Computed values

compound & symmetry & functional & result \\
\hline
Y$_3$AlGeO$_8$ & #8 & r2SCAN+rVV10 & cell volume (Z = 2) 334.5 Å³ \\
CaCu$_3$Si$_2$ & #191 & GGA-PBEsol & cell volume (6 atoms) 89.59 Å³; volume per atom 14.93 Å³ \\
Ba2SrZr3O9 & Cmmm & rigid-ion Morse (force field) & cell volume 439.3 Å³; number of atoms in the cell 30 \\
zinc blende SiGe & #216 & r2SCAN meta-GGA & cell volume 171.2 Å³; number of formula units Z 4; volume per atom 21.40 Å³ \\
Cd$_6$Te$_5$Se & #8 & PET-OMat-S (machine-learned potential) & cell volume (24 atoms) 845.2 Å³ \\
Cs$_3$SrSiS$_4$I & #14 & r2SCAN meta-GGA & cell volume (40 atoms) 1426 Å³ \\
CdSiN2 & R3m & GGA-PBE & cell volume (hexagonal axes) 150.6 Å³; number of atoms in the cell 12 \\
fluorite-type SrCl2 & Fm-3m & GGA-PBEsol & cell volume 330.9 Å³; number of formula units Z 4; volume per atom 27.57 Å³ \\
Pb$_3$Hg$_3$S$_2$Se$_4$ & #99 & PET-OMat-S (machine-learned potential) & cell volume (Z = 1) 318.6 Å³ \\
Li$_3$Pu$_2$Br$_8$ & #2 & r2SCAN+rVV10 & cell volume 364.3 Å³; number of atoms in the cell 13 \\
hafnium zirconate (HfZrO$_4$) & #59 & PW91 & cell volume 136.9 Å³; number of atoms in the cell 12 \\
Li$_3$YSb$_2$ & #164 & WC & cell volume 124.5 Å³; number of formula units Z 1 \\